r2SCAN with HSE06 band edges gives Ti(i) in titanium(IV) oxide-B (remark: further charges may be stable) a photoluminescence linewidth at 300 K for recombination of a valence-band hole with the defect in charge state +3 of 0.59 eV.
PET-OMat-S (machine-learned potential) gives CaAuZn2Ge [#107] a mean atomic volume of 19.9 Å³ per atom.
r2SCAN meta-GGA predicts that Sc6Sn2O [#225] has a volume-normalized absorption cross section of a small nanosphere in water (400–700 nm) of 17 μm²/μm³ and a volume-normalized absorption cross section of a small nanosphere in water (700–1350 nm) of 9.7 μm²/μm³.
r2SCAN meta-GGA gives As(Si) in Ir2Si [#225] (on 1 of 8 sublattice sites) an a-axis lattice constant of 5.625 Å, a doped-site bond distance d_avg, averaged over the 8 nearest neighbours of 2.461 Å and a relative change in volume per atom of 0.806 %.
MACE-MPA-0 (machine-learned potential) predicts that La3SnO [#44] has a formation energy per atom of -1.51 eV per atom.
r2SCAN+rVV10 predicts that InZrS2 [#166] has a zz component of the In electric-field-gradient tensor in its principal axis system of 6.39 ×10²¹ V/m², a η_Q(In) of 0.00, an In quadrupolar coupling magnitude of 119 MHz, a maximum indium nuclear quadrupole resonance (NQR) frequency of 19.9 MHz, a zz component of the Zr electric-field-gradient tensor in its principal axis system of -2.77 ×10²¹ V/m² and a η_Q(Zr) of 0.00.
SOGGA predicts that La2FeRhO6 [#148] has a mean atomic volume of 11.9 Å³ per atom.
r2SCAN meta-GGA predicts that Mg4Pt2AgAu [#166] has a bulk modulus B of 106 GPa.
r2SCAN meta-GGA predicts that YNiGe3 [#65] has a plasma energy ħω_p along a of 4.9 eV, a b-axis plasma energy of 2.5 eV and a Drude plasma energy ħω_p in the c direction of 4.6 eV.
r2SCAN meta-GGA gives BaRhAs2 [Cmcm] a zz component of the Ba electric-field-gradient tensor in its principal axis system of 1.32 ×10²¹ V/m², a η_Q(Ba) of 0.07, a Ba quadrupolar coupling magnitude of 7.50 MHz, a maximum barium nuclear quadrupole resonance (NQR) frequency of 3.76 MHz, a zz component of the Rh electric-field-gradient tensor in its principal axis system of 4.00 ×10²¹ V/m² and a η_Q(Rh) of 0.68.
r2SCAN meta-GGA gives H(i) in Co2IrPd6Pt [#123] an interstitial hydrogen binding energy of 0.26 eV, a relaxation volume Ω_rel of an interstitial hydrogen atom of 2.6 Å3 and a drop in the cell's total magnetization with one H atom added of 1.38 μ_B.
r2SCAN+rVV10 gives CsCdCmTe3 [#63] a VB1–VB2 splitting in the spin channel of the VBM of 0.03 eV.
r2SCAN meta-GGA predicts that Ti2MoNi [P4/mmm] (remark: without LO-TO splitting) has a highest optical phonon frequency at Γ of 311 cm-1.
r2SCAN meta-GGA predicts that Pt5Zn2Ga [#55] has a CIELAB lightness of 85, a CIE 1976 a* coordinate of 0.00, a color parameter b* of 5 and a chroma C* of 5.
r2SCAN meta-GGA gives Mg2Pd4Al3 [C2/m] an ε_2^inter(0.5 eV) of 71, an ε_2^inter(0.75 eV) of 40, an ε_2^inter(1 eV) of 25, an ε_2^inter(1.25 eV) of 20, an ε_2^inter(1.5 eV) of 13 and an ε_2^inter(2 eV) of 7.0.
HSE06 hybrid DFT predicts that ordered Cs0.5K2.5OI [#65] has a calculated VBM–CBM gap of 2.05 eV.
r2SCAN meta-GGA gives Eu5(BO3)3Cl [#20] an electron effective mass of 0.73 mₑ.
r2SCAN meta-GGA predicts that TiCoSi [P-62m] has a total magnetic moment per atom of 0.00 Bohr magnetons per atom.
r2SCAN meta-GGA gives Sr2Ca2IrO6 [#5] a slope of ln(magnetic moment) vs. ln(volume) of 0.10 and a modulus of hydrostatic compression of 113 GPa.
r2SCAN meta-GGA predicts that ordered Mg0.5Zn0.5S [#115] has a hull distance of 31 meV/atom, a cohesive energy (E_coh) of 3.57 eV per atom and a density of 3.03 g cm⁻³.
HISS predicts that K3Ta2BiO9 [#164] ((0001) in-plane biaxial strain of +2.25%) has a mean atomic volume of 13.3 Å³ per atom.
r2SCAN meta-GGA gives YPdZnGa2 [I-4m2] a spectral extent of optical hyperbolicity of 0.00 eV and a mean imaginary part of the interband dielectric function from 800 to 2500 nm of 28.
r2SCAN meta-GGA gives Nb9Te2S3 [#11] an avg. Bader vol. (Nb) of 16.2 Å3, an avg. Bader vol. (Te) of 32.4 Å3 and an avg. Bader vol. (S) of 19.4 Å3.
r2SCAN meta-GGA gives a neutral Zn vacancy in ZnHf4N3 [P63/mmc] (Zn-rich) a defect formation enthalpy ΔH_f of 2.36 eV.